First-principles data

PBEsol+DMFT at 600 K with a fixed double counting predicts that scandium nickel phosphide (ScNi5P2) in Immm has a spectral weight on magnetic ions normalised to the total at the poorer edge of the DMFT energy gap, assigned 0 if there is no gap or a broad band sets it of 0.00 % and an electronic heat capacity coefficient by DMFT of 20.8 mJ/(mol K²).
PBEsol+DMFT at 600 K with a fixed double counting gives erbium cobalt germanide (ErCoGe) in Pnma (remark: 4f levels left out) a spectral weight on magnetic ions normalised to the total at the poorer edge of the DMFT energy gap, assigned 0 if there is no gap or a broad band sets it of 0.00 % and an electronic heat capacity coefficient by DMFT of 6.3 mJ/(mol K²).
r2SCAN+DMFT at 600 K with a fixed double counting predicts that TaNiB in Pmmn has a spectral weight on magnetic ions normalised to the total at the poorer edge of the DMFT energy gap, assigned 0 if there is no gap or a broad band sets it of 0.00 % and an electronic heat capacity coefficient by DMFT of 2.7 mJ/(mol K²).
PBEsol+DMFT at 600 K with a fixed double counting gives intermetallic NiPt in R-3m (double counting: fixed, bands: pbesol, kelvin: 600) a spectral weight on magnetic ions normalised to the total at the poorer edge of the DMFT energy gap, assigned 0 if there is no gap or a broad band sets it of 0.00 % and an electronic heat capacity coefficient by DMFT of 20.8 mJ/(mol K²). Experimentally, Pt0.5Ni0.5 (alloy, disordered fcc, Fm-3m) has a Sommerfeld coefficient of 12.81 mJ/(mol K²) (polycrystal, disordered, low-temperature specific heat).
PBEsol+DMFT at 600 K with a fixed double counting predicts that Tb4Mg3Co2 in P2/m (remark: 4f levels left out) has a spectral weight on magnetic ions normalised to the total at the poorer edge of the DMFT energy gap, assigned 0 if there is no gap or a broad band sets it of 0.00 % and an electronic heat capacity coefficient by DMFT of 25.11 mJ/(mol K²).
r2SCAN+DMFT at 600 K with a fixed double counting gives V3S in P42/nbc a spectral weight on magnetic ions normalised to the total at the poorer edge of the DMFT energy gap, assigned 0 if there is no gap or a broad band sets it of 0.00 % and an electronic heat capacity coefficient by DMFT of 6.4 mJ/(mol K²).
PBEsol+DMFT at 600 K with a fixed double counting gives zirconium titanium germanide (ZrTi2Ge) in Cmcm a spectral weight on magnetic ions normalised to the total at the poorer edge of the DMFT energy gap, assigned 0 if there is no gap or a broad band sets it of 0.00 % and an electronic heat capacity coefficient by DMFT of 9.48 mJ/(mol K²).
PBEsol+DMFT at 600 K with a fixed double counting predicts that intermetallic Sm4Co3Ga16 in P4/mmm (remark: 4f levels left out) has a spectral weight on magnetic ions normalised to the total at the poorer edge of the DMFT energy gap, assigned 0 if there is no gap or a broad band sets it of 0.00 % and an electronic heat capacity coefficient by DMFT of 11.06 mJ/(mol K²).
PBEsol+DMFT at 600 K with a fixed double counting predicts that Zr2Ni2In in P4/mbm has a spectral weight on magnetic ions normalised to the total at the poorer edge of the DMFT energy gap, assigned 0 if there is no gap or a broad band sets it of 0.00 % and an electronic heat capacity coefficient by DMFT of 7.85 mJ/(mol K²).
PBEsol+DMFT at 600 K with a fixed double counting predicts that Y3Ni2Zn9 in Immm has a spectral weight on magnetic ions normalised to the total at the poorer edge of the DMFT energy gap, assigned 0 if there is no gap or a broad band sets it of 0.00 % and an electronic heat capacity coefficient by DMFT of 24 mJ/(mol K²).
PBEsol+DMFT at 600 K with a fixed double counting predicts that GdNi2Ga in Pnma (double counting: fixed, bands: pbesol, kelvin: 600) has a spectral weight on magnetic ions normalised to the total at the poorer edge of the DMFT energy gap, assigned 0 if there is no gap or a broad band sets it of 0.00 % and an electronic heat capacity coefficient by DMFT of 7.40 mJ/(mol K²).
r2SCAN+DMFT at 600 K with a fixed double counting predicts that Mg3VNiCu in F-43m (double counting: fixed, bands: r2scan, kelvin: 600) has a spectral weight on magnetic ions normalised to the total at the poorer edge of the DMFT energy gap, assigned 0 if there is no gap or a broad band sets it of 0.00 % and an electronic heat capacity coefficient by DMFT of 19.8 mJ/(mol K²).
r2SCAN+DMFT at 600 K with a fixed double counting gives Ti6CN in P-31c a spectral weight on magnetic ions normalised to the total at the poorer edge of the DMFT energy gap, assigned 0 if there is no gap or a broad band sets it of 0.00 % and an electronic heat capacity coefficient by DMFT of 17.28 mJ/(mol K²).